Calculations on BaLa8Ir4 (C2/m, no. 12) with DFT (r2SCAN) yield a formation energy per atom of -0.63 eV atom⁻¹.

With r2SCAN+U, we obtain for CuCoCrF6 (P-31c, no. 163) a volume of 11.9 Å³ per atom.